[r2SCAN] Ti5HgPbB8 in No. 156 (remark: the magnetic order is undecided): total magnetic moment per formula unit = 0.99 μB
[AM05] Sr4MoWO8 in No. 65: total magnetic moment per formula unit = 0.01 μB
[r2SCAN+rVV10] NiGeSe in No. 29: total magnetic moment per formula unit = 0.00 μB
[PBE] YRe2Fe10 in No. 71 (remark: another spin order may be lower): total magnetic moment per formula unit = 19.01 μB
[r2SCAN] Sr7LaIr4Ta4O24 in No. 1: total magnetic moment per formula unit = 0.00 μB
[r2SCAN] KAlWO5 in No. 9: total magnetic moment per formula unit = 0.00 μB
[r2SCAN+rVV10] Na4WO5 in No. 2: total magnetic moment per formula unit = 0.00 μB
[r2SCAN] Li2TiN2 in No. 164: total magnetic moment per formula unit = 0.00 μB
[PW91] CsCrP2Te7 in No. 5 (remark: another spin order may be lower): total magnetic moment per formula unit = 3.00 μB
[r2SCAN] Na2Mn3RuO8 in No. 186 (remark: another spin order may be lower): total magnetic moment per formula unit = 15.01 μB
[HSEsol] BaSrAlTaO6 in No. 216: total magnetic moment per formula unit = 0.00 μB
[vdW-DF-C09] IrCo2Ni in No. 25 (remark: another spin order may be lower): total magnetic moment per formula unit = 4.10 μB
[r2SCAN] CoNiSi in No. 62: total magnetic moment per formula unit = 0.00 μB
[r2SCAN] TiVRe10N6 in No. 160: total magnetic moment per formula unit = 0.00 μB
[r2SCAN] K2Fe4O7 in No. 162: total magnetic moment per formula unit = 0.00 μB
[r2SCAN] weberite-type La3NbO7 in No. 62: total magnetic moment per formula unit = 0.00 μB
[r2SCAN] SmYbHf2Si8C3N11 in No. 1 (remark: 4f moments left out): total magnetic moment per formula unit = 0.00 μB
[HSE12] MnF6 in No. 148 (remark: another spin order may be lower): total magnetic moment per formula unit = 1.00 μB
[r2SCAN+rVV10] Er7Au2Te2 in No. 12 (remark: 4f moments left out; the magnetic order is undecided): total magnetic moment per formula unit = 1.03 μB
[r2SCAN] ReSi17N24 in No. 6: total magnetic moment per formula unit = 0.00 μB
[r2SCAN] In2NpO6 in P42/mnm: total magnetic moment per formula unit = 0.00 μB
[PBE] Mn3Ti2NbP6 in P-31m (remark: another spin order may be lower): total magnetic moment per formula unit = 7.30 μB
[r2SCAN] MgCr2Se4 in No. 227: total magnetic moment per formula unit = 6.00 μB
[r2SCAN] pyrochlore samarium dititanate (remark: 4f moments left out): total magnetic moment per formula unit = 0.00 μB
[BLYP] Mn2Mo in No. 12 (remark: doubtful; another spin order may be lower): total magnetic moment per formula unit = 3.74 μB
[r2SCAN+rVV10] CuP3O8 in No. 2: total magnetic moment per formula unit = 0.00 μB
[r2SCAN+rVV10] K2ZnPb in No. 63: total magnetic moment per formula unit = 0.00 μB
[r2SCAN] Co12Ni17 in No. 217: total magnetic moment per formula unit = 34.21 μB
[r2SCAN] Nb3N2 in No. 71: total magnetic moment per formula unit = 0.00 μB
[r2SCAN] KCo2In9 in P6/mmm: total magnetic moment per formula unit = 0.00 μB
[HSE06] Li2W2O7 (lithium ditungstate) in No. 2: total magnetic moment per formula unit = 0.00 μB
[rev-vdW-DF2] Ba3InN in No. 12: total magnetic moment per formula unit = 0.00 μB